Computed values

We ran HSE06+SOC on hole carriers in Ruddlesden–Popper K2La2Ti3O10 and found that its Seebeck coefficient at 300 K (doping 1e+18 per cm³) is 740 μV/K, its Seebeck coefficient at 300 K (doping 1e+19 per cm³) is 542 μV/K, its Seebeck coefficient at 300 K (doping 1e+20 per cm³) is 344 μV/K and its Seebeck coefficient at 300 K (doping 1e+21 per cm³) is 154 μV/K. We ran r²SCAN on LaRhCu2 (Pmmn) and found that its unscreened plasma energy of free electrons is 4.12 eV, its least unscreened plasma energy over polarisations is 3.96 eV, its lowest plasmon is 11.64 eV, its sunlight absorbed by an opaque piece is 42 %, its daylight through a 10 nm film is 25 % and its width of hyperbolic range is 0.00 eV. When YPd4CuAl2 (R-3m) is calculated with r²SCAN, the mean Bader charge (Y) is 1.79 e, the mean Bader charge (Pd) is -1.34 e, the mean Bader charge (Cu) is 0.19 e and the mean Bader charge (Al) is 1.69 e. When ZrNiZn (P-62m) is calculated with r²SCAN, the states at the Fermi level per eV per atom of its element (Zr 4d) is 0.96, the states at the Fermi level per eV per atom of its element (Ni 3d) is 0.39 and the states at the Fermi level per eV per atom of its element (Zn 3d) is 0.014. We ran HSE on K3TlNp2S6 (C2/m) and found that its calculated band gap is 1.50 eV. When Y3Zn9Al2 (Immm) is calculated with r²SCAN, the width of hyperbolic range is 0.00 eV and the mean interband ε2 from 800 to 2500 nm is 46. When BaNi3 (R-3m) is calculated with GGA-PBEsol, the bulk modulus is 81 GPa. When Mg on Ba's site in BaMg(CO3)2 (R-3) is calculated with r²SCAN with HSE06 band edges (remark: further charges may be stable), the zero phonon line (electron capture at charge +1) is 4.84 eV, the relaxation energy (electron capture at charge +1) is 1.44 eV, the mean phonon energy (electron capture at charge +1) is 91 meV, the classical barrier to nonradiative capture (electron capture at charge +1) is 2.02 eV, the emission peak if radiative (electron capture at charge +1) is 3.40 eV and the emission width at 300 K (electron capture at charge +1) is 0.88 eV.